Simulation summary

CuIr2KS4 (P-3m1) / HSE06 / unit cell volume 153.8 Å³ / number of formula units Z 1
AuCu3In5Sn3 (Cm) / HSE06 / unit cell volume 535.0 Å³ / number of formula units Z 2
NbSb (P213) / r2SCAN / unit cell volume 160.5 Å³ / number of atoms in the cell 8
MoN (Pnma) / MS0 / unit cell volume 80.31 Å³ / number of formula units Z 4